{"formula": "FePtSi2", "sg": "Pmc21", "xc": "GGA-PBEsol", "net moment [μB/atom]": 0.00}
{"formula": "CoPt3", "case": "thin (111)-oriented layer, approximately 11 Å thick, with Fe on the outermost Co sites", "xc": "HSE06", "net moment [μB/atom]": 0.96}
{"formula": "CsKMnCl4", "sg": "P21/m", "xc": "r²SCAN+U+rVV10", "net moment [μB/atom]": 0.00}
{"formula": "Pu2C3-type thorium sesquicarbide", "xc": "r²SCAN", "net moment [μB/atom]": 0.00}
{"formula": "CsKBa4O5", "sg": "P2/m", "xc": "r²SCAN+rVV10", "net moment [μB/atom]": 0.00}
{"formula": "Ta2CrSi2C5", "sg": "P3m1", "xc": "GGA-PBEsol", "remark": "doubtful", "net moment [μB/atom]": 0.02}
{"formula": "Ti2Pt2C", "sg": "P-3m1", "xc": "r²SCAN", "net moment [μB/atom]": 0.00}
{"formula": "ZnCrSnSe4", "sg": "Imma", "xc": "r²SCAN", "net moment [μB/atom]": 0.42}
{"formula": "europium oxysulfate (Eu2O2(SO4))", "sg": "C2/c", "xc": "r²SCAN", "net moment [μB/atom]": 1.33}
{"formula": "Pd3Ge2", "sg": "Cmcm", "xc": "r²SCAN", "net moment [μB/atom]": 0.00}
{"formula": "NbNi4", "sg": "I4/m", "xc": "r²SCAN", "net moment [μB/atom]": 0.00}
{"formula": "Co3Pt4Cu", "sg": "P4/mmm", "xc": "r²SCAN", "net moment [μB/atom]": 0.95}
{"formula": "V2CrNi", "sg": "P4/mmm", "xc": "r²SCAN", "net moment [μB/atom]": 0.43}
{"formula": "TiVO3", "sg": "R3c", "xc": "HSE06", "net moment [μB/atom]": 0.00}
{"formula": "Mg10Mn2V3O15", "sg": "Cm", "xc": "r²SCAN+U", "net moment [μB/atom]": 0.00}
{"formula": "Sc12Fe6Sb", "sg": "Im-3", "xc": "r²SCAN", "net moment [μB/atom]": 0.38}
{"formula": "CsMgNiCl6", "sg": "C2", "xc": "r²SCAN+U+rVV10", "net moment [μB/atom]": 0.00}
{"formula": "Cs3LaSb2O6", "sg": "P-3m1", "xc": "r²SCAN+rVV10", "net moment [μB/atom]": 0.00}
{"formula": "BaMn2O4", "sg": "Pbcn", "xc": "r²SCAN", "net moment [μB/atom]": 0.00}
{"formula": "CaGe3Se4", "sg": "Cc", "xc": "B3LYP", "net moment [μB/atom]": 0.00}
{"formula": "Fe11Ti(PO4)8", "sg": "P-1", "xc": "r²SCAN+U", "net moment [μB/atom]": 0.00}
{"formula": "LaTaN2", "sg": "R-3m", "xc": "r²SCAN", "net moment [μB/atom]": 0.00}
{"formula": "Pr2RuIrSi2", "sg": "P-4m2", "xc": "r²SCAN", "remark": "4f moments left out", "net moment [μB/atom]": 0.00}
{"formula": "Ce3FeAlS7", "sg": "P63", "xc": "r²SCAN", "net moment [μB/atom]": 0.00}